First-principles data

1. In2Mn5Si [I4/mmm], (114) surface, slab: large: RPBE RPBE adsorption energy of H -0.62 eV, RPBE adsorption energy of N -1.12 eV, DFT-RPBE ΔΔE_ads(H − N) 0.50 eV
2. NbSc11Bi8Ca12S16 [P-3m1], (01-12) surface: RPBE RPBE adsorption energy of H -0.20 eV
3. stumpflite (PtSb): RPBE RPBE adsorption energy of H -0.03 eV, relative adsorption energy Ead(H) − Ead(OH) at the RPBE level -0.53 eV
4. alpha-ThSi2-type lanthanum digermanide, (001) surface, slab: large: RPBE RPBE adsorption energy of H -0.126 eV
5. NiYbH3 [Pm-3m], (110) surface: RPBE RPBE adsorption energy of H -0.46 eV